First-principles data

- PbPdCe (P-62m): DFT (r2SCAN) site-projected magnetic moment of Ce 1.02 μB
- tetragonal SnO, (Na$_\text{Sn}$–N$_\text{O}$) defect complex: hybrid DFT (HSE06) E$_{bind}$ ((N$_\text{O}$-Na$_\text{Sn}$)$^{-2}$ from N$_\text{O}^{-1}$ + Na$_\text{Sn}^{-1}$, energy cost of separating the pair) -0.77 eV
- rock-salt NaF (Fm-3m), +1.6% biaxial strain in the (001) plane: DFT (PBEsol) mass per unit volume 2.743 g/cc, mean nearest-neighbour distance 2.299 Å, shortest F nearest-neighbour distance 2.299 Å, longest F–X distance (X = first-shell neighbor) 2.351 Å, strain along the (001) plane normal -0.648 %; vs measured: unstrained NaF (villiaumite, Fm-3m): density 2.78 g/cm³
- Pt$_{4}$La$_{2}$GeAs$_{3}$ (P-4m2): DFT (r2SCAN) volume per atom 19.7 Å³/atom
- AlInCu$_{2}$S$_{4}$ (I-4): DFT (r2SCAN) Fröhlich polaron constant α of conduction electrons 0.319, conduction-band polaron binding energy 13 meV, e⁻ polaron eff. mass 0.21 m₀, α$_{h}$ 0.882, hole polaron stabilization energy 35 meV, average LO phonon energy 39 meV
- MgZn3S4 (Pm), neutral Zn vacancy, site 1a at 0.5 0 0.66, Zn-rich: DFT (r2SCAN) variation of the total magnetic moment 0.0 μB
- W$_{3}$Sc$_{2}$O$_{12}$ (Pbcn), conduction electrons: r²SCAN + spin-orbit coupling thermopower S with 1e+18 carriers/cm³ at 900 K -735 uV/K, thermopower S with 1e+19 carriers/cm³ at 900 K -536 uV/K, thermopower S with 1e+20 carriers/cm³ at 900 K -338 uV/K, thermopower S with 1e+21 carriers/cm³ at 900 K -145 uV/K
- AlIrNiMn (F-43m): DFT (r2SCAN) total magnetic moment per atom 1.25 Bohr magnetons per atom